DFT results

r2SCAN gives tetragonal CaMo$_{2}$O$_{4}$ (space group I4$_{1}$/amd, tetragonal) a total magnetic moment of 0.00 μB/formula unit.
PBE+U predicts that Ag2Co2TeO6 (space group C2/m) has a total magnetic moment of 0.00 μB/formula unit.
r2SCAN predicts that rhombohedral TaWCo$_{9}$Cu (space group R3m, rhombohedral) (remark: another spin order may be lower) has a total magnetic moment of 9.70 μB/formula unit.
PBEsol gives orthorhombic MnFe$_{3}$PtPd (space group Pmm2, orthorhombic) (remark: doubtful: a reported test of magnetic order or of stability may not show what is said of it; another spin order may be lower) a total magnetic moment of 5.71 μB/formula unit.